Simulation summary

Formula; Space group; Case; Theory; Remark; Result
hafnium niobium tungsten carbide (HfNb2WC3); R3m, rhombohedral; under 3 GPa; SOGGA11; -; average volume per atom 12.5 Å³ per atom
Mg3ZnO4; Pm-3m; N on O's site, site 3d at 0.5 0 0; r2SCAN with HSE06 band edges; -; "ZPL of the conduction-band-to-defect transition (initial charge state 0) 2.60 eV; Franck-Condon shift dFC for capture of an electron by a center of charge 0 0.88 eV; mean phonon energy ħω for electron capture at q = 0 67 meV; lower bound on the Huang–Rhys factor S for electron capture in charge state 0 13.1; classical barrier for nonradiative electron capture in the 0 charge state 0.84 eV; Eem (radiative e⁻ capture, initial charge 0) 1.72 eV"
Cs2PtC2; P-3m1; Al on C's site, in the growth that favours it most; r2SCAN with HSE06 band edges; -; defect formation energy at mid-gap 4.53 eV
Pb3Zr2SnO9; P3m1; -; DFT (r2SCAN); -; average volume per atom 14.4 Å³ per atom
Cs2MnBr2Cl4; I4/mmm, tetragonal; -; hybrid DFT (HSE06); -; largest absolute integrated magnetization in any Mn atomic sphere 3.29 Bohr magnetons
V-Fe-Cu compound VFeCu; Cmcm, orthorhombic; -; DFT (r2SCAN); -; net spin moment 0.15 μB per atom
Ba2MnB6O12; R-3, rhombohedral; -; r2SCAN+U; -; stiffness matrix element C15 3.6 GPa
Sc2PtAuGe2; P3m1; -; DFT (r2SCAN); -; room-temperature resistivity 26.0 μΩ-cm
Ti-V-Zn compound Ti2V2Zn; I4/mmm, tetragonal; -; DFT (r2SCAN); -; bulk elastic modulus 110 GPa
Zr5GeSb3; P63/mcm, hexagonal; -; DFT (r2SCAN); -; average volume per atom 21.2 Å³ per atom
Ca3AlO; Pm-3m; -; AM05; -; bulk elastic modulus 53 GPa
Mg-Zr-Au compound Mg2Zr3Au3; P63/mcm, hexagonal; -; DFT (r2SCAN); -; computed energy band gap 0.00 eV
D022 HfGa3; I4/mmm, tetragonal; -; DFT (r2SCAN); -; "electron–phonon coupling constant times mean square phonon energy in r2SCAN 81 meV²; r2SCAN logarithmically averaged phonon energy ħω_log 14.3 meV; Bc(0 K) 0 mT"
SrMg5N2Sb2; I4/mmm; -; DFT (r2SCAN); -; "polycrystalline transverse sound velocity 3.675 km s⁻¹; elastic Debye temperature θD 458.0 K"
U-Co-Al compound U2Co6Al19; C2/m, monoclinic; -; DFT (r2SCAN); -; "mean Bader atomic volume of uranium 22.7 Å3; mean Bader atomic volume of cobalt 29.1 Å3; mean Bader atomic volume of aluminum 10.0 Å3"
LaPd8Al4; I4/mmm; -; DFT (r2SCAN); -; "Al 3p orbital occupancy per atom 2.1; occupied Al 3p band center relative to the Fermi level -3.79 eV"
Er-Mn compound ErMn2; P63/mmc, hexagonal; -; DFT (r2SCAN); -; "unscreened free-carrier plasma energy ħω_p 1.07 eV; lowest plasmon energy 14.20 eV; −ε1/ε2 at 633 nm 0.09; fraction of incident sunlight absorbed by an opaque specimen 46 %; daylight transmission at 10 nm thickness 30 %; ⟨ε2^inter⟩ (800–2500 nm) 35"
yttrium phosphate (100) (zircon type) with an indium (101) overlayer; -; -; r2SCAN+rVV10; this method failed a lab check: a work of adhesion's change between two substrates; "work of interfacial separation per unit area 0.47 J/m^2; min(W_sep, 2γ_metal) 0.47 J/m^2; contact angle (CA) 95 deg"
scandium iron silicide (ScFe2Si2); Pbcm, orthorhombic; at T = 600 K; DFT (r2SCAN); -; "heat-carrier mean free path (median) 19 nm; median velocity of the phonons responsible for heat conduction 4.0 km s⁻¹; median relaxation time τ of the heat carriers 4.2 ps"
rocksalt potassium chloride; -; -; r2SCAN+rVV10; -; first-neighbor distance r(K–Cl) 3.12 Å
Y2(CN2)NI; Cmmm; -; DFT (r2SCAN); -; "E_above_hull 5 meV per atom; cohesive energy per atom 5.86 eV/atom; mass density 5.00 g/cc; E_form (SOC) -1.355 eV/atom"
TlTa(AsO4)2; P-3m1, trigonal; -; DFT (r2SCAN); -; "mh* (ab plane) 6.2 m₀; hole mass parallel to the c-axis 5.3 m₀"
Rb2PbI2Br2; I4/mmm, tetragonal; -; r2SCAN+rVV10; -; "mean Bader effective charge QB of Rb 0.87 e; mean Bader effective charge QB of Pb 1.11 e; mean Bader effective charge QB of I -0.72 e; mean Bader effective charge QB of Br -0.70 e"
Fe3Ni; Cmmm; -; DFT (r2SCAN); -; enthalpy of formation -0.03 eV/atom
indium gallium antimonide (In2GaSb3); I-4m2, tetragonal; -; DFT (PBEsol); -; "lattice parameter along the a axis 4.511 Å; c lattice constant 19.20 Å; mass density 5.648 g/cc; average distance from each atom to its closest neighbor 2.746 Å"
calcium titanium oxide (Ca2TiO4); Fddd, orthorhombic; at T = 300 K; DFT (r2SCAN); -; "single-grain lattice thermal conductivity κl (a axis, 100 nm grain) 3.2 W/(m·K); intragranular κ_lat along the b axis (grain size 100 nm) 4.3 W/(m·K); phonon thermal conductivity in the c direction inside one 100 nm grain 4.6 W/(m·K)"
Sc3CSe2; C2/m, monoclinic; -; DFT (r2SCAN); -; average volume per atom 17.7 Å³ per atom
sodium beryllium nitride (NaBeN); Cmce, orthorhombic; -; DFT (r2SCAN); -; net spin moment 0.00 μB per atom
hafnium zirconium bismuth arsenide (HfZrBiAs); P63mc, hexagonal; -; DFT (r2SCAN); -; ⟨ε2^inter⟩ (800–2500 nm) 34
La4AsSe3; I4/mmm; (001) surface, ending in La2Se2 over La2AsSe and, on the other side, ending in La2AsSe over La2Se2; r2SCAN+rVV10; -; "avg. surface energy γs 0.75 J/m^2; directionally averaged mean tensile surface stress f 1.1 N/m"
V-Cr compound VCr3; Fm-3m, cubic; -; DFT (r2SCAN); -; computed energy band gap 0.00 eV
titanium disilicide (021) [Cmcm]/magnesium oxide (100) interface; -; -; r2SCAN+rVV10; this method failed a lab check: work of separation; interface separation energy 0.698 J/m^2